DFT results

crystal; functional; result
rock salt-type titanium nitride (001)–vanadium(110) interface; r2SCAN+rVV10; "work of separation 3.58 J/m²; work of adhesion (at most twice the metal's surface energy) 3.58 J/m²; contact angle 77.0 degrees; spacing 1.89 Å"
I-42d MgSiAs2(101) on Pnma BiCuS2(001); r2SCAN+rVV10; "work of separation 0.61 J/m²; shortest distance across 2.41 Å; interface dipole 0.05 eV"